r²SCAN + spin-orbit coupling gives electrons in the conduction band of H1 O2 Y1 in P2_1/m, No. 11 a Seebeck coefficient at 600 K (doping 1e+18 per cm³) of -502 μV/K, a Seebeck coefficient at 600 K (doping 1e+19 per cm³) of -307 μV/K, a Seebeck coefficient at 600 K (doping 1e+20 per cm³) of -137 μV/K and a Seebeck coefficient at 600 K (doping 1e+21 per cm³) of -96 μV/K.

DFT (r2SCAN) predicts that Bi2 Pd8 Pt1 in Immm, No. 71 has a plasma frequency of 3.56 eV, a rms Fermi velocity of 3.60 ×10⁵ m/s, a resistivity times mean free path of 15.9 ×10⁻¹⁶ Ω m², a lowest plasma frequency of 3.30 eV, a highest plasma frequency of 3.86 eV and a resistivity times mean free path along best axis of 13.5 ×10⁻¹⁶ Ω m².

DFT (r2SCAN) gives As1 Be1 Ca1 F1 in P4/nmm, No. 129 a hole mass (in the ab plane) of 0.29 m_e and a hole mass (along c) of 32 m_e.

DFT (r2SCAN) gives Cr1 Ir7 in Fm-3m, No. 225 a calculated band gap of 0.0 eV.

DFT (r2SCAN) gives Ti4Sn2C in I4/mmm a wavelength (dip in reflectance) of 560 nm and a reflectance (dip in reflectance) of 44 %.

hybrid DFT (HSE06) predicts that K3Ta3O6(BO3)2 in P-62m has an electronic permittivity of 3.64, a refractive index of 1.91, a birefringence of 0.045, a reflectance below the gap of 0.097 and an electronic polarisability of 29.3 Å³ per formula unit.

DFT (r2SCAN) gives Ni9GaSn2 in P4/mmm a field gradient Vzz (Ga) of -0.16 ×10²¹ V/m², a field gradient's asymmetry (Ga) of 0.00, a quadrupole coupling size (Ga) of 0.644 MHz, a highest NQR line (Ga) of 0.322 MHz, a field gradient Vzz (Sn) of 1.31 ×10²¹ V/m² and a field gradient's asymmetry (Sn) of 0.00.

DFT (r2SCAN) predicts that Hf1 Mg1 Y2 in P4/mmm, No. 123 has a colour CIELAB (L*) of 80, a colour CIELAB (a*) of -1, a colour CIELAB (b*) of 2 and a colour CIELAB (C*) of 2.